Compound	Space group	Method	Calculated lowest direct bandgap [eV]	Calculated fundamental gap including spin–orbit effects [eV]
K3Ni2PaO6	C2/m	HSE06	4.98	4.61